DFT results

Al2Ba2Se5 in C2/c was studied in r2SCAN, where its net spin moment equals 0.00 μ_B/atom.
CdAg2GeTe4 in I-42m was studied in HSE06, where its electron effective mass equals 0.07 mₑ.
Within r2SCAN, AlGa3P3Sb in Amm2 is found to have a volume per atom of 22.3 Å³/atom.
V3Ca2O8 in P63 was studied in r2SCAN+U, where its highest phonon frequency ω_max equals 765 cm⁻¹, its mean vibrational frequency equals 366 cm⁻¹, its Θ_D from the first moment of the phonon DOS equals 702 K, its largest phonon band gap equals 21 cm⁻¹, its vibrational zero-point energy equals 68.0 meV atom⁻¹ and its constant-volume specific heat capacity at 298 K equals 0.682 J g⁻¹ K⁻¹.
Within r2SCAN with HSE06 band edges, a H_i center in lithium niobate-type TiMgO3 is found to have a no. of unpaired electrons for defect charge +1 of 0.00, a no. of unpaired electrons for defect charge 0 of 1 and a no. of unpaired electrons for defect charge -1 of 0.00.
Within r2SCAN+U, a v_O^{×} center in V2Si4O11 in P-1 is found to have a vacancy-induced change in total magnetic moment of 0.00 Bohr magnetons.
AgIn(SeO4)2 in C2/m was studied in r2SCAN shifted to the HSE06 gap, where its long-wavelength index of refraction equals 1.80, its high-frequency dielectric constant ε_∞ equals 3.23, its n at 589 nm equals 1.83, its optical birefringence (λ → ∞) equals 0.063, its birefringence value (Δn) at λ = 589 nm equals 0.070 and its V-number equals 30.
Within PBEsol, PbCd4S4Se in R3m (on the lattice of Cd4HgS4Se) is found to have a lowest zone-center optical phonon frequency (negative if imaginary) of -28.30 cm⁻¹.